MACE-MPA-0 (machine-learned potential) gives WRuNb2O8 (P-1, #2) a unit-cell volume (12 atoms) of 131.6 Å³.
DFT-r2SCAN predicts that Mg4SSe3 (Cm) has a conventional cell volume of 405.6 Å³ and a number of atoms in the cell of 16.
DFT-r2SCAN predicts that Os3MoB4 (P-6m2, #187) has a cell volume V of 83.12 Å³ and a number of formula units Z of 1.
DFT-PBEsol predicts that L12 AuCu3 has a unit cell volume (Z = 1) of 51.94 Å³.
optB88-vdW predicts that Ag2GeS3 (Cc, #9) has a unit cell volume (Z = 4) of 553.4 Å³.
DFT-r2SCAN gives NbNiC (Pmma) a volume of the conventional unit cell of 407.9 Å³, a number of formula units Z of 12 and a volume per atom of 11.33 Å³.
PET-OMat-S (machine-learned potential) gives GaNi2As (Pmn21, #31) a unit cell volume of 109.9 Å³ and a number of atoms in the cell of 8.
DFT-r2SCAN gives orthorhombic NbCaO3 a unit cell volume (20 atoms) of 244.6 Å³.